elpasolite Rb$_{2}$NaGdF$_{6}$ by r²SCAN → V/N 18 A^3/atom
EuAu2GaAl in P4/nmm by r²SCAN → plasma energy ħω_p 3.88 eV, v$_{F}$,rms 4.52 ×10⁵ m/s, ρλ 15.6 ×10⁻¹⁶ Ω m², minimum plasma energy ħω_p 2.64 eV, maximum plasma frequency 4.37 eV, ρλ along the most favorable axis 12.5 ×10⁻¹⁶ Ω m²